First-principles data

[DFT-HSE06] Al2SiO5 glass, In-for-Al substitution (In_Al), mean across sites (remark: this method missed its lab check; a learned potential made the glass; HSE06 spreads holes too much in silica; only 2 of 6 sites gave a value): E_t − E_V, vertical transition +1 → 0 = 2.50 eV, E_CBM − ε_vert(+1→0) = 3.33 eV
[r2SCAN+U] MgNiGeO4 (Imma, no. 74): NN Ge–O separation = 1.85 Å, NN Mg–O separation = 1.95 Å, NN Ni–O separation = 2.04 Å
[RPBE] LaVI5O16 (P21/c, no. 14): E_form = -0.78 eV atom⁻¹
[r2SCAN+rVV10] BaSiSe3 (P21/c): electron effective mass m* = 2.20 m₀
[DFT-r2SCAN] intermetallic Pt3SnBi2 (Cmcm, no. 63), 119Sn Mössbauer spectroscopy: isomer shift (IS) at the Sn site relative to CaSnO3 or SnO2 = 1.83 mm/s, Mössbauer quadrupole splitting of tin = -0.42 mm/s, V_zz(Sn) = 5.12 ×10²¹ V/m², EFG asymmetry parameter η at the Sn site = 0.04
[r2SCAN + spin-orbit coupling] Cu2Ga2Se3S (C2), holes (remark: The undoped crystal's own electrons and holes change the coefficient by 10 μV/K or more up to 10¹⁸ per cm³ at 900 K, and the second set's often at heavier doping and lower temperature too. Those values hang on the gap, and on giving electrons and holes the same relaxation time. r2SCAN usually makes a gap too narrow. HSE06 gives these bands a gap of 1.51 eV): peak relaxation-time-normalized power factor at 300 K with S at least 100 μV K⁻¹ in absolute value = 10 ×10¹⁰ W/(m K² s)
[DFT-r2SCAN] ZnGeTeO6 (P312, no. 149), at a temperature of 300 K: third- to second-order force ratio F_3/F_2 in percent at classical thermal displacements = 12, percent of heat-carrying phonon scattering due to four-phonon processes = 13, percentage contribution of tunneling to thermal conductivity = 3
[DFT-PBEsol] intermetallic W4ReMo3Sn4 (Amm2, no. 38): V/N = 18.3 Å³/atom
[DFT-r2SCAN] intermetallic La4Co2Ag5 (P2/m, no. 10): d ln M/d ln V = 2.61, K = 50.9 GPa
[DFT-r2SCAN] LiCa3RuO6 (lithium calcium ruthenium oxide) (R-3c, no. 167): energy above the hull (EAH) = 0.0 meV/atom, E_coh per atom = 5.35 eV atom⁻¹, density ρ = 4.11 g cm⁻³
[r2SCAN+U] MgCr2O2(PO4)2 (P1, no. 1): V_zz(Mg) = -2.23 ×10²¹ V/m², EFG asymmetry parameter η at the Mg site = 0.72, abs(C_Q) for Mg = 10.7 MHz, frequency of the uppermost Mg NQR line = 2.98 MHz
[r2SCAN+rVV10] Sr3CaSe4 (Cmmm): lattice vibrational free energy at 50 K = 23 meV/atom, lattice vibrational free energy at 100 K = 18 meV/atom, lattice vibrational free energy at 200 K = -5 meV/atom, lattice vibrational free energy at 298 K = -40 meV/atom, lattice vibrational free energy at 600 K = -191 meV/atom, lattice vibrational free energy at 1000 K = -452 meV/atom